Calculated properties

r2SCAN run on VMn7C (P4/mmm) finished: shear modulus = 71 GPa, Young's modulus = 175 GPa
r2SCAN run on Ti4SnC2Sb (P-6m2) finished: shear modulus = 80.7 GPa, Young's modulus = 204 GPa, Poisson ratio = 0.27, density = 6.35 g/cm³, hydrostatic bulk modulus = 145 GPa, universal anisotropy index = 0.25
r2SCAN run on BaLa3Al4O12 (Im-3m) finished: shear modulus = 100 GPa, Young's modulus = 258 GPa
PBEsol run on Ra2Pt2Cu (Immm) finished: shear modulus = 24 GPa, Young's modulus = 65 GPa
r2SCAN run on BaPtTeO6 (P312) finished: shear modulus = 40.6 GPa, Young's modulus = 108 GPa, Poisson ratio = 0.33, density = 6.62 g/cm³, hydrostatic bulk modulus = 97.3 GPa, universal anisotropy index = 0.86
r2SCAN run on NbWMo6 (P4/mmm) finished: shear modulus = 123 GPa, Young's modulus = 320 GPa, Poisson ratio = 0.30, density = 11.1 g/cm³, hydrostatic bulk modulus = 265 GPa, universal anisotropy index = 0.26
r2SCAN run on La16Au23Al7SiI (P1) finished: shear modulus = 23 GPa, Young's modulus = 63 GPa
r2SCAN run on LiMg2Ag2 (Cmcm) finished: shear modulus = 25 GPa, Young's modulus = 65 GPa